1. perovskite dysprosium orthogallate, T = 300 K: r2SCAN meta-GGA heat-carrier mean free path (median) 59 nm, median group velocity of heat-carrying phonons 3.0 km s⁻¹, median lifetime of heat-carrying phonons 16 ps
2. trigonal BiInTeO6 (#163), T = 600 K: r2SCAN meta-GGA heat-carrier mean free path (median) 10 nm, median group velocity of heat-carrying phonons 2.3 km s⁻¹, median lifetime of heat-carrying phonons 4.5 ps